Within HSE06, Y2Ir3AuSi4 in P-4m2 is found to have a calculated band gap of 0.0 eV.

Within HSE06, KTi4Cl11 in P1 is found to have a sizes of the largest moments within atomic spheres (Ti) of 1.48 μB.

Within r2SCAN, Y2NiC4 in Ibam is found to have an interband ε2 (3 eV) of 9.2 and an interband ε2 (5 eV) of 4.6.

Within HSE06+D3(BJ), Sn7GeAs8Se8 in P2 (at 4 GPa) is found to have a calculated smallest direct gap of 1.855 eV.

Within r2SCAN, La3Mg4Zn4(100) surface in Immm (La3Mg4Zn4-terminated, with La3Mg4Zn4 beneath) is found to have an outer atoms move out from slab middle (Mg) of -0.08 Å and an outer atoms move out from slab middle (Zn) of -0.16 Å.

Within r2SCAN, Ra2SiO4(100) surface in Pnma is found to have a surface energy of 0.8 J/m2.

Within HSE06, ZrCoGe in Cmc21 (remark: doubtful: the cell isn't fully relaxed) is found to have a density of states within about 0.4 eV of the Fermi level of 0.633 states/eV per atom.

Within PBEsol, CsLiTeBr5Cl in P1 is found to have a bulk modulus of 11 GPa.

Within r2SCAN+rVV10 and r2SCAN, Cs6InAs3 in P21/m is found to have a strongest infrared line of 212 cm-1, a strongest infrared line's intensity of 268 km/mol, a total infrared intensity of 1287 km/mol and a highest polar longitudinal frequency of 224 cm-1.

Within r2SCAN+SOC, Co5Pt6Cu in Cmmm is found to have a spin magnetisation of 0.92 T.

PdCu4Al2 in I4/mmm was studied in r2SCAN, where its bulk modulus equals 158 GPa.

Within r2SCAN, Mg2NbRh3 in P-3m1 is found to have a volume of 15 Å³/atom.